## Y2PSe (No. 141)
r2SCAN meta-GGA results
energy above hull: 18 meV/atom
cohesive energy: 5.57 eV/atom
states at Fermi level: 0.32 per eV per atom
unenhanced Sommerfeld coefficient: 3.00 mJ/(mol K²)
density: 5.11 g/cm³

## Sc2Fe3Co (No. 166)
r2SCAN meta-GGA results
energy above hull: 0.0 meV/atom
cohesive energy: 4.71 eV/atom
states at Fermi level: 0.32 per eV per atom
unenhanced Sommerfeld coefficient: 4.44 mJ/(mol K²)
density: 6.05 g/cm³

## ZnAlSn (P4/nmm)
r2SCAN meta-GGA results
energy above hull: 139 meV/atom
cohesive energy: 2.64 eV/atom
states at Fermi level: 0.39 per eV per atom
unenhanced Sommerfeld coefficient: 2.73 mJ/(mol K²)
density: 6.01 g/cm³
formation energy with spin-orbit coupling: 0.141 eV/atom

## HfV2Ga4 (No. 139)
r2SCAN meta-GGA results
energy above hull: 0.0 meV/atom
cohesive energy: 4.31 eV/atom
states at Fermi level: 0.17 per eV per atom
unenhanced Sommerfeld coefficient: 2.80 mJ/(mol K²)
density: 8.65 g/cm³
formation energy with spin-orbit coupling: -0.441 eV/atom

## Mg2Pt5Si3 (No. 36)
r2SCAN meta-GGA results
energy above hull: 56 meV/atom
cohesive energy: 5.35 eV/atom
states at Fermi level: 0.26 per eV per atom
unenhanced Sommerfeld coefficient: 6.1 mJ/(mol K²)
density: 12.07 g/cm³
formation energy with spin-orbit coupling: -0.736 eV/atom

## AgMn2Te4 (Fd-3m)
r2SCAN+rVV10 results
energy above hull: 15 meV/atom
cohesive energy: 3.22 eV/atom
states at Fermi level: 0.43 per eV per atom
unenhanced Sommerfeld coefficient: 7.00 mJ/(mol K²)
density: 6.33 g/cm³
formation energy with spin-orbit coupling: -0.346 eV/atom

## ZrNiAu (I4mm)
r2SCAN meta-GGA results
energy above hull: 39 meV/atom
cohesive energy: 5.11 eV/atom
states at Fermi level: 0.39 per eV per atom
unenhanced Sommerfeld coefficient: 2.73 mJ/(mol K²)
density: 11.6 g/cm³
formation energy with spin-orbit coupling: -0.545 eV/atom

## LiCa2IrO6 (No. 14)
r2SCAN meta-GGA results
energy above hull: 16 meV/atom
cohesive energy: 5.00 eV/atom
states at Fermi level: 0.34 per eV per atom
unenhanced Sommerfeld coefficient: 8.0 mJ/(mol K²)
density: 5.48 g/cm³
formation energy with spin-orbit coupling: -2.020 eV/atom

## BaSr2Al2Sn2 (No. 71)
r2SCAN meta-GGA results
energy above hull: 0.0 meV/atom
cohesive energy: 3.39 eV/atom
states at Fermi level: 0.30 per eV per atom
unenhanced Sommerfeld coefficient: 4.90 mJ/(mol K²)
density: 4.31 g/cm³
formation energy with spin-orbit coupling: -0.634 eV/atom

## HfMnGe (No. 139)
r2SCAN meta-GGA results
energy above hull: 57 meV/atom
cohesive energy: 5.06 eV/atom
states at Fermi level: 0.62 per eV per atom
unenhanced Sommerfeld coefficient: 4.41 mJ/(mol K²)
density: 10.1 g/cm³
formation energy with spin-orbit coupling: -0.576 eV/atom

## La3Au4In4 (No. 71)
r2SCAN meta-GGA results
energy above hull: 32 meV/atom
cohesive energy: 3.95 eV/atom
states at Fermi level: 0.66 per eV per atom
unenhanced Sommerfeld coefficient: 17.2 mJ/(mol K²)
density: 10.17 g/cm³
formation energy with spin-orbit coupling: -0.787 eV/atom

## NbCrPt2 (No. 123)
r2SCAN meta-GGA results
energy above hull: 81 meV/atom
cohesive energy: 5.83 eV/atom
states at Fermi level: 0.85 per eV per atom
unenhanced Sommerfeld coefficient: 8.04 mJ/(mol K²)
density: 14.6 g/cm³
formation energy with spin-orbit coupling: -0.506 eV/atom

## La2Rh4PdGe3 (P-4m2)
r2SCAN meta-GGA results
energy above hull: 66 meV/atom
cohesive energy: 5.39 eV/atom
states at Fermi level: 0.45 per eV per atom
unenhanced Sommerfeld coefficient: 10.5 mJ/(mol K²)
density: 9.03 g/cm³

## Rh2NiSi (No. 225)
r2SCAN meta-GGA results
energy above hull: 56 meV/atom
cohesive energy: 5.56 eV/atom
states at Fermi level: 0.55 per eV per atom
unenhanced Sommerfeld coefficient: 5.20 mJ/(mol K²)
density: 9.77 g/cm³

## Ti2NbSnN (No. 63)
r2SCAN meta-GGA results
energy above hull: 53 meV/atom
cohesive energy: 5.71 eV/atom
states at Fermi level: 0.58 per eV per atom
unenhanced Sommerfeld coefficient: 6.85 mJ/(mol K²)
density: 7.00 g/cm³
formation energy with spin-orbit coupling: -0.943 eV/atom

## AgGeTeSe (P4mm)
r2SCAN+rVV10 results
energy above hull: 60 meV/atom
cohesive energy: 3.21 eV/atom
states at Fermi level: 0.35 per eV per atom
unenhanced Sommerfeld coefficient: 3.32 mJ/(mol K²)
density: 6.64 g/cm³
formation energy with spin-orbit coupling: -0.097 eV/atom